Computed values

PBEsol+DMFT predicts that CaPtNiGa2 [I-4m2] has an electronic heat capacity coefficient γ of 7.495 mJ/(mol K²). PBEsol+DMFT gives RbVBr6 [C2/m] (at the lattice parameters of RbVCl6) an electronic heat capacity coefficient γ of 2.504 mJ/(mol K²). PBEsol+DMFT gives a (110)-oriented film of TiCo2Si (approximately 8 Å thick, with Rh on the outermost Co sites) an electronic heat capacity coefficient γ of 10.440 mJ/(mol K²). PBEsol+DMFT predicts that NbRu2Mg [Fm-3m] has an electronic heat capacity coefficient γ of 7.132 mJ/(mol K²). PBEsol+DMFT gives a (001)-oriented film of Co2Ag2Cu (thickness: approx. 11 Å, indexing: ordered cell, substitution: Ru for outermost Ag) an electronic heat capacity coefficient γ of 59.10 mJ/(mol K²). PBEsol+DMFT gives Nb3W2Mo2 [Fmmm] an electronic heat capacity coefficient γ of 9.002 mJ/(mol K²). PBEsol+DMFT gives MgZr2Rh [P4mm] (under uniaxial strain of +1.5% in the [110] direction, other dimensions fixed) an electronic heat capacity coefficient γ of 4.348 mJ/(mol K²). PBEsol+DMFT gives IrPt2Pd [P4/mmm] an electronic heat capacity coefficient γ of 16.856 mJ/(mol K²). PBEsol+DMFT predicts that ZrFe6P4 [P-6m2] has an electronic heat capacity coefficient γ of 21.13 mJ/(mol K²). PBEsol+DMFT gives TiMnGaC [P-6m2] an electronic heat capacity coefficient γ of 15.944 mJ/(mol K²). PBEsol+DMFT gives RuRh2Pd [P4/mmm] an electronic heat capacity coefficient γ of 12.520 mJ/(mol K²). PBEsol+DMFT predicts that BaCuNiP4 [I-4m2] has an electronic heat capacity coefficient γ of 3.668 mJ/(mol K²).